Simulation summary

YAlGeO5 (#55), +1.5% biaxial strain parallel to (010) by r2SCAN -> energy relative to the unstrained cell 4.937 meV/atom, mean in-plane stress, positive in tension 5.145 GPa
Ta2AgPdAl2 (C2/m) by HSE06 -> lowest optical phonon at the zone centre (negative if imaginary) 21.98 cm⁻¹
C6H4F2 (#14) by r2SCAN+rVV10 -> energy above hull 263 meV/atom, cohesive energy 5.13 eV/atom, density 1.61 g/cm³
HgMnSe2 (#166) by r2SCAN+rVV10 -> interband ε2 (0.5 eV) 9.4, interband ε2 (0.75 eV) 21, interband ε2 (1 eV) 24, interband ε2 (1.25 eV) 24, interband ε2 (1.5 eV) 18, interband ε2 (2 eV) 14
amorphous Zr67Hf25Si8 oxide by r2SCAN+rVV10 (remark: a learned potential made the glass) -> Cahill-Pohl minimum thermal conductivity at 300 K 1.0 W/(m K), Cahill-Pohl minimum thermal conductivity at high temperature 1.2 W/(m K), longitudinal speed of sound 5.62 km/s, transverse speed of sound 2.90 km/s
RhPd3Te6 (#146), iron substituting for palladium (site 2 of 3), substitution level 1/12 by PBEsol -> spin polarisation near the Fermi level -6.74 %, net spin moment of the cell 1.473 μB, largest spin moment on one atom 1.592 μB
ZnBe3Te4 (#215) by HSE06 -> computed band gap 2.71 eV
CsCdAuS2 (#67) by r2SCAN+rVV10 -> bulk modulus 26 GPa
ScCo/α-Ga2O3(0001) interface by r2SCAN with HSE06 band edges (remark: this method failed its lab check) -> electron barrier -0.14 eV, hole barrier 4.77 eV
film of platinum(001) on strontium fluoride (110) by r2SCAN+rVV10 (remark: this method failed a lab check: a work of adhesion's change between two substrates) -> work of separation 0.59 J/m², work of adhesion (at most twice the metal's surface energy) 0.59 J/m², contact angle 140 degrees
orthorhombic BaSi2 by r2SCAN -> elastic constant (C44) 20.9 GPa, elastic constant (C55) 24.1 GPa, elastic constant (C66) 23.4 GPa
AgHg2GaS4 (#121), silver antisite on the mercury site, optimal growth conditions for forming the defect by r2SCAN with HSE06 band edges -> formation energy with Fermi level at valence band top (charge -1) 0.98 eV
β-PbO by r2SCAN+rVV10 -> powder d 0.00 pm/V, largest d with pump and harmonic polarised alike 0.00 pm/V
Ba3HfF10 (#63) by r2SCAN -> vibrational free energy (50 K) 42 meV/atom, vibrational free energy (100 K) 39 meV/atom, vibrational free energy (200 K) 23 meV/atom, vibrational free energy (298 K) -2 meV/atom, vibrational free energy (600 K) -121 meV/atom, vibrational free energy (1000 K) -336 meV/atom
TiPt9Cu2 (#123) by r2SCAN -> bulk modulus 247 GPa
Mg3Au (P63/mmc) by r2SCAN -> states at Fermi level with spin-orbit coupling 0.28 per eV per atom
Zn2GaPN4 (#82), (102) face by r2SCAN -> surface energy 2.12 J/m2
Y12Co6Sn (#204) by r2SCAN -> states at Fermi level with spin-orbit coupling 0.53 per eV per atom
Cs3TeSe (P-6) by r2SCAN+rVV10 -> energy above hull 0.0 meV/atom, cohesive energy 2.74 eV/atom, density 4.29 g/cm³, formation energy with spin-orbit coupling -1.234 eV/atom
Fm-3m NbN(100) on P-1 In4Sn3O12(01-1) by r2SCAN+rVV10 (remark: this method failed a lab check: work of separation) -> work of separation 2.47 J/m²
Tm4O4(BO3)Cl (P21/c), Eu on Tm's site, site 4e at 0.32 0.61 0.78 by r2SCAN with HSE06 band edges (remark: 4f levels left out) -> transition level above valence band (+1/0) 0.68 eV, transition level below conduction band (+1/0) 5.86 eV, transition level above valence band (0/-1) 3.61 eV, transition level below conduction band (0/-1) 2.92 eV, transition level above valence band (-1/-2) 6.16 eV, transition level below conduction band (-1/-2) 0.38 eV
Y4Ru2Rh (#166) by r2SCAN -> absorption of a small sphere in water (400 to 700 nm) 19 μm²/μm³, absorption of a small sphere in water (700 to 1350 nm) 5.0 μm²/μm³
MgSb2Se2S2 (C2/m), (001) surface by r2SCAN -> surface ionization energy 5.54 eV
TiCu3Al2 (P63/mmc) by phonons alone in r2SCAN, at 300 K -> mean free path of electrons at 300 K in r2SCAN 5.3 nm
Na2TiCl6 (#164) by HSE06 -> computed band gap 3.30 eV
hexagonal tungsten mononitride (10-10) covered by cubic strontium titanate (100) by r2SCAN+rVV10 (remark: carriers leaked into the film; it rests on a soft mode; an idealized interface; this method failed its lab check) -> inverse interface capacitance with relaxed ions 1.1 m²/F, added equivalent oxide thickness with relaxed ions 0.4 Å
RbPd2O3 (R-3m) by r2SCAN -> electron density of states mass 13 m_e, effective density of conduction states at 300 K 1.2e+21 per cm³, distance to the next conduction band 0.01 eV, hole mass 2.5 m_e, hole density of states mass 7.7 m_e, effective density of valence states at 300 K 5.3e+20 per cm³
CoNiBe2 (#26), (120) face by r2SCAN -> surface energy 2.46 J/m2
LaCo2Ge2 (#139) by r2SCAN -> net moment 0.00 μB/atom
ScIrF6 (#148), CB electrons by r2SCAN+SOC -> Seebeck coefficient at 300 K (doping 1e+18 per cm³) -738 μV/K, Seebeck coefficient at 300 K (doping 1e+19 per cm³) -540 μV/K, Seebeck coefficient at 300 K (doping 1e+20 per cm³) -341 μV/K, Seebeck coefficient at 300 K (doping 1e+21 per cm³) -145 μV/K
LaRu2SiP (#107) by HSE06 -> computed band gap 0.00 eV
KCe2Te4Se2 (#12) by r2SCAN+rVV10 -> states at Fermi level with spin-orbit coupling 0.93 per eV per atom